crystal, space group, case, functional, remark, result
InHgAs, "C2/m, monoclinic", "+2.4% uniaxial strain along [001], other dimensions held", DFT-PBEsol, doubtful, energy relative to the unstrained cell 3.720 meV/atom
HgZn2Se2Te, "Cm, monoclinic", +1.5% shear strain between [100] and [010], SOGGA, -, energy relative to the unstrained cell 0.328 meV/atom; shear stress 0.290 GPa
delafossite CuLaO2, "R-3m, rhombohedral", -2.4% biaxial strain in the (0001) plane, SCAN+rVV10, -, "energy relative to the unstrained cell 13.01 meV/atom; mean in-plane stress, positive in tension -4.809 GPa"
alpha-CoNaO2, -, +2% biaxial strain in the (0001) plane, AM05+U, -, "energy relative to the unstrained cell 8.065 meV/atom; mean in-plane stress, positive in tension 7.063 GPa"
TlIn2RbSe4, "P-6m2, hexagonal", "+2% biaxial strain in the (10-10) plane, other dimensions held", DFT-PBEsol, -, "energy relative to the unstrained cell 6.173 meV/atom; mean in-plane stress, positive in tension 1.732 GPa"
Ga4SrO7, "C2/c, monoclinic", -0.75% uniaxial strain along [010], DFT-PBEsol, -, "energy relative to the unstrained cell 0.289 meV/atom; uniaxial stress, positive in tension -0.861 GPa"
KHI2, "I4/mcm, tetragonal", "+3% biaxial strain in the (001) plane, other dimensions held", DFT-r2SCAN, -, "energy relative to the unstrained cell 6.152 meV/atom; mean in-plane stress, positive in tension 0.865 GPa"
BeO, F-43m, -1.5% biaxial strain in the (001) plane, Tersoff (force field), -, "energy relative to the unstrained cell 4.617 meV/atom; mean in-plane stress, positive in tension -6.741 GPa"
Ir7Cr, "Fm-3m, cubic", -1.5% biaxial strain in the (111) plane, PET-OMat-S (machine-learned potential), -, "energy relative to the unstrained cell 15.57 meV/atom; mean in-plane stress, positive in tension -12.15 GPa"
BeHgS2, P-4m2, -1.5% uniaxial strain along [001], DFT (LDA), -, "energy relative to the unstrained cell 0.901 meV/atom; uniaxial stress, positive in tension -0.977 GPa"
WInAlO6, "P312, trigonal", -2% biaxial strain in the (10-10) plane, DFT-PBEsol, -, "energy relative to the unstrained cell 10.93 meV/atom; mean in-plane stress, positive in tension -8.474 GPa"
ordered Cd0.25Hg0.75Te, "I-42m, tetragonal", +4.5% shear strain between [001] and [110], PET-OMat-S (machine-learned potential), -, energy relative to the unstrained cell 4.810 meV/atom; shear stress 0.919 GPa
HfSiO4, I41/amd, -2% biaxial strain in the (110) plane, DFT-r2SCAN, -, "energy relative to the unstrained cell 9.807 meV/atom; mean in-plane stress, positive in tension -7.376 GPa"
Cu3Mg2S4Te, "R3m, rhombohedral", -1.5% uniaxial strain along [0001], PET-OMat-S (machine-learned potential), -, "energy relative to the unstrained cell 1.135 meV/atom; uniaxial stress, positive in tension -1.155 GPa"
Ruddlesden-Popper Ba2SnO4, I4/mmm, +4.5% shear strain between [001] and [100], DFT-r2SCAN, -, energy relative to the unstrained cell 4.516 meV/atom; shear stress 1.954 GPa
Ga2Li2ScCa, "P-3m1, trigonal", +3% biaxial strain in the (0001) plane, PET-OMat-S (machine-learned potential), -, "energy relative to the unstrained cell 11.46 meV/atom; mean in-plane stress, positive in tension 2.764 GPa"